Simulation summary

Formula	Space group	System	Functional	Remark	Result
Gd2Ga9	P-62m	-	r²SCAN	-	mean atomic volume 20 Å3/atom
sodium orthoniobate	I-43m	-	r²SCAN	-	optical dielectric constant 3.00; minimum optical vibrational frequency -65 cm^-1; maximum phonon frequency ω_max at Γ (with NAC) 802 cm^-1
BeSiO3	Pbcm	-	r2SCAN0	-	calculated smallest direct band-gap energy Eg,dir 9.01 eV; crystal density 2.74 g/cm^3; energy relative to competing phases 26 meV/atom
MgLaLuO4	I4mm	at 12 GPa	TASK	-	calculated minimum direct band gap 4.276 eV
ZrOsSi	P-62m	-	r²SCAN	-	crystal density 10.76 g/cm^3; cohesive energy of the solid 7.03 eV atom⁻¹; density of states at the Fermi energy 0.459 per eV per atom
ordered Mg0.5Zn0.5O	P-6m2	-2% biaxial strain in the (0001) plane	GGA-PBEsol	-	lowest zone-centre optic mode frequency (negative when imaginary) 146.0 cm^-1; average lattice thermal conductivity at 300 K 23.74 W/(m K); lattice thermal conductivity κ⊥ (normal to c) at 300 K 20.26 W/(m K); lattice contribution to the c-axis thermal conductivity at 300 K 30.70 W/(m K); mean phonon thermal conductivity κph at 300 K, excluding phonon-isotope scattering 24.82 W/(m K)
K5NiSi2O8	Cc	-	r2SCAN+U	-	E_f -2.2 eV atom⁻¹
CsCaLaTe3	Cmcm	element: Cs	PBEsol, harmonic	-	one-dimensional root mean square displacement of cesium atoms at 298 K (PBEsol) 0.249 angstrom
Er4YAl15	R-3m	-	r²SCAN	-	mean atomic volume 19 Å3/atom
LiPGeO4	I-4	on the lattice of LiBGeO4	WC	-	calculated E_gap 2.5 eV
ThOsSe	F-43m	-	r²SCAN	-	magnetization M 0.0 μB/atom
CsSrTeCl	P4/nmm	-	r²SCAN	-	magnetization M 0.0 μB/atom
copper aluminum diselenide	R-3m	-	SevenNet-l3i5 (machine-learned potential)	-	E_f -0.5 eV atom⁻¹
Rb2KAlAs2	Ibam	-	r2SCAN+rVV10	-	magnetization M 0.0 μB/atom
Li5AgO3	C2/m	-	r²SCAN	-	E_f -1.7 eV atom⁻¹
Li4BaAl	Cmcm	-	r²SCAN	-	mean atomic volume 28 Å3/atom
AuCu3-type YIn3	Pm-3m	at 6 GPa	r²SCAN	-	λe-ph 0.419; electronic mean free path at T = 300 K 11.72 nm
BaSrBe4N4	I422	-	HSE	-	calculated smallest direct band-gap energy Eg,dir 2.71 eV
ordered ZnS0.5Se0.5	P-4m2	-	GGA-PBEsol	-	unit-cell edge length a 3.883 angstrom; c-axis length 5.489 angstrom; crystal density 4.851 g/cm^3; ⟨dNN⟩ 2.357 angstrom; min. Zn–1NN distance 2.336 angstrom; maximum distance from Zn to its first-shell neighbors 2.421 angstrom
Lu2NbRuOs2	P4/mmm	-	r²SCAN	-	mean atomic volume 17 Å3/atom
B2 YCu	-	-	r²SCAN	-	λe-ph 0.413; electronic mean free path at T = 300 K 6.307 nm
CaNiH3	Pm-3m	-	r²SCAN	-	crystal density 3.94 g/cm^3; energy relative to competing phases -22 meV/atom; cohesive energy of the solid 3.27 eV atom⁻¹; density of states at the Fermi energy 0.16 per eV per atom
Na2CrF4	P4/mmm	-	r2SCAN+U	-	magnetization M 0.0 μB/atom
MnFe2TcO6	R32	-	r2SCAN+U	-	crystal density 5.61 g/cm^3; energy relative to competing phases 47 meV/atom
HfNbO4	P2_1	-	GGA-PBE	-	E_f -3.0 eV atom⁻¹
SrIn4	C2/m	-	r²SCAN	-	crystal density 6.23 g/cm^3; energy relative to competing phases -14 meV/atom; cohesive energy of the solid 2.69 eV atom⁻¹; density of states at the Fermi energy 0.16 per eV per atom
Sr3MgO4	Pm-3m	-	GGA-PBEsol	-	Debye temperature from elastic constants 491.9 K
CsAu3Te2	P-3m1	-	PET-OMat-S (machine-learned potential)	without LO-TO splitting	highest phonon wavenumber at q = 0 (without LO–TO splitting) 192 cm^-1
LuVO3	Fddd	-	r2SCAN+U	-	E_f -3.2 eV atom⁻¹
LiNiWCl6	P222_1	-	r2SCAN+U+rVV10	-	crystal density 3.83 g/cm^3
VTaC2	P-6m2	-	GGA-PBEsol	-	ρλ figure of merit for basal-plane transport 11.00 10⁻¹⁶ Ω m²; (ρλ)_c 5.786 10⁻¹⁶ Ω m²
BaMg2RhH8	P-3m1	-	r2SCAN+rVV10	-	ħω_p (largest principal component) 3.05 eV; plasma frequency anisotropy (ωp,max − ωp,min) 0.10 eV